DFT results

## Mn$_{2}$PdO$_{6}$ (space group No. 12)
r2SCAN+U+rVV10 results
out-of-plane distance between a layer's outermost nuclei: 1.98 Å
relaxation strain of the exfoliated layer: -0.3 %
layer-to-layer distance in the crystal: 4.37 Å
closest interlayer contact distance: 2.85 Å

## La$_{2}$CoC (space group No. 71)
r2SCAN+rVV10 results
out-of-plane distance between a layer's outermost nuclei: 3.50 Å
layer-to-layer distance in the crystal: 7.12 Å
closest interlayer contact distance: 4.43 Å